DFT results

Co₂Al₂Si in P4̄c2, tetragonal
functional: DFT-r2SCAN
M_tot: 0.00 μB per formula unit

TaNbReB in Amm2, orthorhombic
functional: DFT-r2SCAN
magnetic moment per formula unit: 0.00 μB

Ca₂VO₄ in I4/mmm, tetragonal
functional: r2SCAN+U
remark: the magnetic order is undecided
total magnetic moment per formula unit: 0.00 μB

GdCr₂Ge₂ in I4/mmm, tetragonal
functional: DFT-r2SCAN
remark: doubtful
total spin moment: 13.07 μB/formula unit

K5Ti3F14 in P4/mnc
functional: r2SCAN+U
magnetic moment: 3.00 μB/formula unit

Ga₁₆Sn₇OsO₃₂ in Cm, monoclinic
functional: r2SCANh
magnetic moment per formula unit: 0.00 μB

MnRe2O6 in C2/m
functional: r2SCAN+U
remark: the magnetic order is undecided
magnetic moment: 5.00 μB/formula unit

Y₄FeAs₄O in Cm, monoclinic
functional: r2SCAN+rVV10
net magnetic moment: 0.04 μB per formula unit

NbMoS4 in P-6m2
functional: r2SCAN+rVV10
magnetic moment: 0.00 μB per formula unit

CdC₂Se₂O₆F₆ in R3̄, rhombohedral
functional: HSE06+D3
total spin moment per formula unit: 0.00 μB

TiAg₃ in Pm3̄m, cubic
functional: TPSS
remark: another spin order may be lower
total spin moment: 2.15 μB per formula unit

SrCoMoN3 in P21
functional: DFT-r2SCAN
total spin moment: 2.00 μB/formula unit

TlLu₇Ge₄O₂₀ in P1, triclinic
functional: DFT-r2SCAN
net moment: 0.00 μB/formula unit

LiV(HAsO₄)(AsO₄) in Pc, monoclinic
functional: r2SCAN+U
total spin moment: 1.00 μB/formula unit

BaCu₃O₄ in Cmmm, orthorhombic
functional: DFT-r2SCAN
net magnetic moment: 0.00 μB per formula unit

MgPdZn2 in Fm-3m
functional: DFT-r2SCAN
magnetic moment per formula unit: 0.00 μB

Rb₄Ce₃US₈ in R3̄m, rhombohedral
functional: r2SCAN+rVV10
total magnetic moment: 6.00 μB per formula unit

cobalt monosilicide in Pmmn, orthorhombic
functional: DFT-r2SCAN
remark: another spin order may be lower
magnetic moment: 0.57 μB/formula unit

C₃₂H₁₆CuF₁₂N₈Sb₂ in P1̄, triclinic
functional: r2SCAN+rVV10
magnetic moment per formula unit: 0.89 μB

Ru₄Co₃ in R3̄m, rhombohedral
functional: DFT-PBE
magnetic moment: 2.62 μB/formula unit

lanthanum vanadite in Pnma, orthorhombic
functional: DFT-PBEsol
remark: not the ground state
net magnetic moment: 2.00 μB/formula unit

sulfuryl fluoride in P4₁2₁2, tetragonal
functional: r2SCAN+rVV10
magnetic moment: 0.00 μB per formula unit

scheelite-type calcium selenate
functional: HSE06+D3
magnetic moment per formula unit: 0.00 μB

VFeIr₂ in Pmmm, orthorhombic
functional: AM05
remark: another spin order may be lower
net moment: 2.08 μB/formula unit

ScGaS₂ in R3̄m, rhombohedral
functional: DFT-r2SCAN
total spin moment: 0.00 μB per formula unit

LiSb₃Te₂ in P3̄m1, trigonal
functional: r2SCAN+rVV10
total magnetic moment per formula unit: 0.00 μB

LiSrAlSb2 in I-4m2
functional: r2SCAN+rVV10
net magnetic moment: 0.00 μB per formula unit

BaNi₉Si₄ in I4/mcm, tetragonal
functional: DFT-PBE
net magnetic moment: 0.00 μB per formula unit

ZrReSi in P4/nmm, tetragonal
functional: DFT-r2SCAN
remark: the magnetic order is undecided
M_tot: 0.29 μB per formula unit

MnFeCo4AlSi in P4/mmm
functional: DFT-r2SCAN
total magnetic moment: 10.0 μB/formula unit

Fe₂AsI in R3m, rhombohedral
functional: rev-vdW-DF2
remark: doubtful: the run may have ended in a false, metastable or unconverged electronic or spin state; another spin order may be lower
net magnetic moment: 4.46 μB per formula unit

wurtz-stannite Li₂CdGeS₄
functional: DFT-r2SCAN
net magnetic moment per f.u.: 0.00 Bohr magnetons